First-principles data

Q: What does r2SCAN-L give for monoclinic GaInS2 [C2/c]?
A: The cell volume V is 393.2 Å³ and the number of formula units Z is 4.

Task: estimate the DFT-PBE result for tetragonal RhOs4Ta2TiB2 [P4/mbm].
Answer: conventional cell volume 266.6 Å³ and number of atoms in the cell 20